Calculated properties

We ran r²SCAN with HSE06 band edges on Ca-site Li in β-Ca$_{2}$SiO$_{4}$ (#14) (crystallographic site 4e, x/a = 0.3, y/b = 0.66, z/c = 0.57) (remark: further charges may be stable) and found that its transition level ε(0/-1) measured from the VBM is 1.50 eV and its transition level ε(0/-1) measured down from the CBM is 5.15 eV. We ran r2SCAN on Be on B's site next to a vacancy of N in BN (F-43m) (remark: Be_B–v_N(-2) has rearranged away from the named sites) and found that its transition level ε(-1/-2) measured from the VBM is 4.83 eV. When a Sn interstitial in cubic SnCa$_{6}$O$_{8}$ (#225) is calculated with r²SCAN with HSE06 band edges, the transition level ε(+4/+2) measured from the VBM is 2.04 eV, the transition level ε(+4/+2) measured down from the CBM is 2.86 eV, the transition level ε(+2/0) measured from the VBM is 4.05 eV, the transition level ε(+2/0) measured down from the CBM is 0.85 eV, the transition level ε(0/-1) measured from the VBM is 4.81 eV and the transition level ε(0/-1) measured down from the CBM is 0.09 eV. We ran HSE06 on O-site N in trigonal InScAg$_{2}$O$_{4}$ (#164) (2d (1/3, 2/3, z) with z = 0.41) (remark: further charges may be stable) and found that its transition level ε(0/-1) measured from the VBM is 0.92 eV and its transition level ε(0/-1) measured down from the CBM is 1.26 eV. When Te-site N in rhombohedral AlZnSbTe (#160) is calculated with HSE06, the transition level ε(0/-1) measured from the VBM is 0.05 eV and the transition level ε(0/-1) measured down from the CBM is 2.00 eV. We ran HSE06 on H in an interstitial position in sinnerite (Cu$_{6}$As$_{4}$S$_{9}$) and found that its transition level ε(+1/-1) measured from the VBM is 0.34 eV and its transition level ε(+1/-1) measured down from the CBM is 0.77 eV. We ran DD-RSH-CAM on As-site Ge in orthorhombic Ba$_{2}$AsSe$_{3}$Br (#62) and found that its transition level ε(+1/0) measured from the VBM is 0.59 eV, its transition level ε(+1/0) measured down from the CBM is 2.58 eV, its transition level ε(0/-1) measured from the VBM is 1.36 eV and its transition level ε(0/-1) measured down from the CBM is 1.82 eV. When a Ga interstitial in monoclinic Cr$_{2}$GaRbO$_{8}$ (#12) is calculated with r²SCAN with HSE06 band edges, the transition level ε(+3/+2) measured from the VBM is 0.87 eV, the transition level ε(+3/+2) measured down from the CBM is 2.89 eV, the transition level ε(+2/+1) measured from the VBM is 2.56 eV, the transition level ε(+2/+1) measured down from the CBM is 1.20 eV, the transition level ε(+1/0) measured from the VBM is 2.63 eV and the transition level ε(+1/0) measured down from the CBM is 1.13 eV. We ran DD-RSH-CAM on Se-site F in trigonal MoSeS (#164) and found that its transition level ε(+1/0) measured from the VBM is 0.24 eV and its transition level ε(+1/0) measured down from the CBM is 1.04 eV. We ran HSE06 on an As interstitial in orthorhombic InAsSe$_{3}$ (#36) (remark: further charges may be stable) and found that its transition level ε(+3/+1) measured from the VBM is 0.62 eV, its transition level ε(+3/+1) measured down from the CBM is 0.60 eV, its transition level ε(+1/-1) measured from the VBM is 0.95 eV and its transition level ε(+1/-1) measured down from the CBM is 0.27 eV. When Sr-site Li in rhombohedral Sr$_{7}$HfB$_{6}$O$_{18}$ (#148) (Wyckoff position 18f (0.04, 0.46, 0.32)) is calculated with r²SCAN with HSE06 band edges (remark: further charges may be stable), the transition level ε(0/-1) measured from the VBM is 1.76 eV and the transition level ε(0/-1) measured down from the CBM is 4.37 eV. We ran r²SCAN with HSE06 band edges on O-site C in benitoite-type BaSi$_{4}$O$_{9}$ (Wyckoff position 6k (0.4, 0.26, 0.25)) (remark: further charges may be stable) and found that its transition level ε(+4/+3) measured from the VBM is 1.26 eV, its transition level ε(+4/+3) measured down from the CBM is 4.93 eV, its transition level ε(+3/+2) measured from the VBM is 1.78 eV, its transition level ε(+3/+2) measured down from the CBM is 4.41 eV, its transition level ε(+2/0) measured from the VBM is 1.85 eV and its transition level ε(+2/0) measured down from the CBM is 4.34 eV. We ran HSE06 on Sn-site Al in monoclinic Sn$_{3}$Zn$_{3}$Cu$_{6}$Se$_{4}$S$_{8}$ (#8) (position 2a, x/a = 0.33, y/b = 0, z/c = 0.17) and found that its transition level ε(0/-1) measured from the VBM is 0.05 eV and its transition level ε(0/-1) measured down from the CBM is 0.88 eV. We ran HSE06 on the complex formed by the Si vacancy and Si-site vanadium in 4H-SiC (remark: V_Si–v_Si(-4) may not be converged; V_Si–v_Si can rearrange into a lower defect) and found that its transition level ε(-3/-4) measured from the VBM is 3.01 eV and its transition level ε(-3/-4) measured down from the CBM is 0.13 eV. When the vacancy-As pair (V$_{Cd}$–As$_{Te}$) in zinc-blende CdTe is calculated with HSE06 (remark: As_Te–v_Cd(+2) can rearrange into a lower defect; the host may rearrange around As_Te–v_Cd(-1); As_Te–v_Cd can rearrange into a lower defect), the transition level ε(+2/-1) measured from the VBM is 0.63 eV and the transition level ε(+2/-1) measured down from the CBM is 0.88 eV. When In-site Mg in orthorhombic In$_{2}$Se$_{3}$ (#44) is calculated with HSE06 (remark: further charges may be stable), the transition level ε(0/-1) measured from the VBM is 0.36 eV and the transition level ε(0/-1) measured down from the CBM is 0.78 eV. We ran HSE06 on Si on Sb's site in BiSb3O9 (P21/m) (site 4f at 0.47 0.01 0.7) and found that its transition level ε(0/-1) measured from the VBM is 0.89 eV and its transition level ε(0/-1) measured down from the CBM is 2.80 eV. When the Sb vacancy in tetragonal Al$_{2}$SbAs (#122) is calculated with HSE06 (remark: further charges may be stable), the transition level ε(+3/+1) measured from the VBM is 0.24 eV, the transition level ε(+3/+1) measured down from the CBM is 1.59 eV, the transition level ε(+1/-1) measured from the VBM is 1.04 eV and the transition level ε(+1/-1) measured down from the CBM is 0.79 eV. We ran DD-RSH-CAM on Se-site O in B1 MgSe and found that its transition level ε(+2/0) measured from the VBM is 0.26 eV and its transition level ε(+2/0) measured down from the CBM is 2.83 eV. When Hf-site Nb in 1T-HfS$_{2}$ (#164) is calculated with HSE06, the transition level ε(+1/0) measured from the VBM is 0.85 eV, the transition level ε(+1/0) measured down from the CBM is 1.01 eV, the transition level ε(0/-1) measured from the VBM is 1.48 eV and the transition level ε(0/-1) measured down from the CBM is 0.38 eV. We ran r2SCAN on Hf-site Ce in glassy Hf$_{33.33}$O$_{66.67}$ (arithmetic mean over sites) (remark: the same calculation in HSE06 failed its lab check; a learned potential made the glass) and found that its transition level ε(+1/0) measured from the VBM is 0.22 eV and its transition level ε(0/-1) measured from the VBM is 2.83 eV. We ran r²SCAN+rVV10 with HSE06 band edges on Cl vacancy in Au(SeO3)Cl (P-1) (site 2i at 0.27 0.2 0.43) (remark: further charges may be stable) and found that its transition level ε(+1/0) measured from the VBM is 0.91 eV and its transition level ε(+1/0) measured down from the CBM is 1.85 eV. When P on O's site in amorphous SnO2 (mean over sites) is calculated with r2SCAN (remark: the same calculation in HSE06 failed its lab check; a learned potential made the glass), the transition level ε(+1/-1) measured from the VBM is 2.31 eV. We ran HSE06 on H in an interstitial position in rhombohedral Ga$_{2}$CaAs$_{2}$ (#166) and found that its transition level ε(0/-1) measured from the VBM is 0.00 eV and its transition level ε(0/-1) measured down from the CBM is 0.40 eV. When Zr-site Co in monoclinic ZrCa$_{3}$Si$_{2}$O$_{9}$ (#14) is calculated with r²SCAN with HSE06 band edges, the transition level ε(-1/-2) measured from the VBM is 3.69 eV, the transition level ε(-1/-2) measured down from the CBM is 2.64 eV and the transition level ε(-2/-3) measured from the VBM is 6.27 eV. When the O vacancy in monoclinic Sn$_{3}$Ba$_{2}$O$_{8}$ (#12) (8j, frac. coords. 0.09 0.22 0.89) is calculated with DD-RSH-CAM (remark: further charges may be stable), the transition level ε(+2/0) measured from the VBM is 3.64 eV and the transition level ε(+2/0) measured down from the CBM is 1.88 eV. When H in an interstitial position in alpha-Mg$_{2}$C$_{3}$ is calculated with r²SCAN with HSE06 band edges, the transition level ε(+1/0) measured from the VBM is 1.44 eV and the transition level ε(+1/0) measured down from the CBM is 0.99 eV. When S-site N in rhombohedral ZrS$_{2}$ (#166) (direct coordinates 0 0 0.21, Wyckoff symbol 6c) is calculated with r²SCAN+rVV10 with HSE06 band edges, the transition level ε(0/-1) measured from the VBM is 0.02 eV and the transition level ε(0/-1) measured down from the CBM is 1.61 eV. When a Mg interstitial in monoclinic Mg$_{6}$SeS$_{5}$ (#12) is calculated with HSE06 (remark: further charges may be stable), the transition level ε(+2/+1) measured from the VBM is 2.91 eV and the transition level ε(+2/+1) measured down from the CBM is 0.63 eV. When the Be vacancy in orthorhombic BeHgS$_{2}$ (#33) is calculated with r²SCAN with HSE06 band edges (remark: further charges may be stable), the transition level ε(+4/+2) measured from the VBM is 0.25 eV, the transition level ε(+4/+2) measured down from the CBM is 2.33 eV, the transition level ε(+2/0) measured from the VBM is 0.69 eV, the transition level ε(+2/0) measured down from the CBM is 1.89 eV, the transition level ε(0/-2) measured from the VBM is 1.08 eV and the transition level ε(0/-2) measured down from the CBM is 1.49 eV. When Nb on Ti's site in Ti2SnO6 (P-31m) is calculated with r²SCAN with HSE06 band edges (remark: further charges may be stable), the transition level ε(+1/0) measured from the VBM is 3.47 eV and the transition level ε(+1/0) measured down from the CBM is 0.01 eV. We ran r2SCAN on the Mn-B pair (Mn$_{i}$–B$_{Si}$) in diamond cubic Si (#227) and found that its transition level ε(+1/0) measured from the VBM is 0.37 eV.